Computed values

Task: estimate the PBEsol result for MnB₄ [Immm].
Answer: volume of the conventional unit cell (10 atoms) 72.12 Å³